First-principles data

| crystal | symmetry | theory | unit cell volume (8 atoms) [Å³] |
|---|---|---|---|
| AlN | F-43m | LAK | 84.07 |